Simulation summary

## Sr3Ga3Ge2TaO14 (P321)
DFT (r2SCAN) results
mean Bader charge (Sr): 1.68 e
mean Bader charge (Ga): 1.97 e
mean Bader charge (Ge): 2.41 e
mean Bader charge (Ta): 3.05 e
mean Bader charge (O): -1.34 e

## Ir₂RhNi (I4̄m2)
DFT (r2SCAN) results
mean Bader charge (Ni): 0.33 e
mean Bader charge (Rh): 0.02 e
mean Bader charge (Ir): -0.17 e

## SrIr4Si3 (P4/mmm)
DFT (r2SCAN) results
mean Bader charge (Sr): 1.37 e
mean Bader charge (Ir): -1.26 e
mean Bader charge (Si): 1.22 e

## C₁₅H₁₃N₃O₃ (P1̄)
r2SCAN+rVV10 results
mean Bader charge (C): 0.15 e
mean Bader charge (H): 0.08 e
mean Bader charge (O): -0.73 e
mean Bader charge (N): -0.39 e

## Pu₃KRb₂O₁₂ (R3̄m)
r2SCAN+U results
mean Bader charge (Rb): 0.92 e
mean Bader charge (K): 0.88 e
mean Bader charge (Pu): 2.80 e
mean Bader charge (O): -0.93 e

## Zn₅Sr (P6/mmm)
DFT (r2SCAN) results
mean Bader charge (Sr): 1.31 e
mean Bader charge (Zn): -0.26 e

## AlGa₄Pd₃Y₂ (P4̄m2)
DFT (r2SCAN) results
mean Bader charge (Y): 1.77 e
mean Bader charge (Pd): -1.22 e
mean Bader charge (Ga): -0.29 e
mean Bader charge (Al): 1.27 e

## Ga₂PdI₆Br₂ (C2/m)
r2SCAN+rVV10 results
mean Bader charge (Pd): 0.18 e
mean Bader charge (Ga): 1.14 e
mean Bader charge (I): -0.24 e
mean Bader charge (Br): -0.50 e

## Zn₄Sr₃Ge₄ (Immm)
DFT (r2SCAN) results
mean Bader charge (Sr): 1.38 e
mean Bader charge (Zn): -0.05 e
mean Bader charge (Ge): -0.98 e

## HgTlK₂Br₅ (Cmc2₁)
r2SCAN+rVV10 results
mean Bader charge (K): 0.85 e
mean Bader charge (Tl): 0.65 e
mean Bader charge (Hg): 0.77 e
mean Bader charge (Br): -0.62 e

## Ta3Zn2N (P4132)
DFT (r2SCAN) results
mean Bader charge (Ta): 0.90 e
mean Bader charge (Zn): -0.43 e
mean Bader charge (N): -1.84 e

## MgSn2Bi (P21/m)
r2SCAN+rVV10 results
mean Bader charge (Mg): 1.48 e
mean Bader charge (Sn): -0.10 e
mean Bader charge (Bi): -1.28 e

## Sn₃CrV₁₂ (Pmmm)
DFT (r2SCAN) results
mean Bader charge (V): 0.36 e
mean Bader charge (Cr): -0.65 e
mean Bader charge (Sn): -1.23 e

## Rh₃Zr₂Si₄ (Cmce)
DFT (r2SCAN) results
mean Bader charge (Zr): 1.58 e
mean Bader charge (Rh): -1.25 e
mean Bader charge (Si): 0.14 e

## IrAl₂In₂Ba₅O₁₃Cl (P6₃/mmc)
DFT (r2SCAN) results
mean Bader charge (Ba): 1.61 e
mean Bader charge (In): 1.94 e
mean Bader charge (Al): 2.56 e
mean Bader charge (Ir): 1.91 e
mean Bader charge (O): -1.40 e
mean Bader charge (Cl): -0.81 e

## Ru₂NbLa (P4/mmm)
DFT (r2SCAN) results
mean Bader charge (La): 1.08 e
mean Bader charge (Nb): 1.25 e
mean Bader charge (Ru): -1.17 e

## RuPuSr₂O₆ (P2₁/c)
r2SCAN+U results
mean Bader charge (Sr): 1.62 e
mean Bader charge (Pu): 2.34 e
mean Bader charge (Ru): 1.86 e
mean Bader charge (O): -1.24 e

## Ca2CoGa6 (P-3m1)
DFT (r2SCAN) results
mean Bader charge (Ca): 1.33 e
mean Bader charge (Co): -0.47 e
mean Bader charge (Ga): -0.37 e

## CuNaPO₄ (P2₁/c)
r2SCAN+U results
mean Bader charge (Na): 0.89 e
mean Bader charge (Cu): 1.32 e
mean Bader charge (P): 3.87 e
mean Bader charge (O): -1.52 e

## NiMn₃Nb₂ (R3̄m)
DFT (r2SCAN) results
mean Bader charge (Nb): 0.70 e
mean Bader charge (Mn): -0.15 e
mean Bader charge (Ni): -0.94 e

## Be₂Sr₃O₅ (P2₁/c)
DFT (r2SCAN) results
mean Bader charge (Sr): 1.59 e
mean Bader charge (Be): 1.73 e
mean Bader charge (O): -1.64 e

## strontium selenite (P2₁/c)
DFT (r2SCAN) results
mean Bader charge (Sr): 1.68 e
mean Bader charge (Se): 2.02 e
mean Bader charge (O): -1.23 e

## MnCsO₂ (C2/c)
r2SCAN+U results
mean Bader charge (Cs): 0.85 e
mean Bader charge (Mn): 1.66 e
mean Bader charge (O): -1.26 e

## C₂H₆Cd₃I₆N₂O₂ (Pnnm)
r2SCAN+rVV10 results
mean Bader charge (Cd): 0.96 e
mean Bader charge (C): 1.53 e
mean Bader charge (O): -1.26 e
mean Bader charge (N): -1.34 e
mean Bader charge (H): 0.36 e
mean Bader charge (I): -0.48 e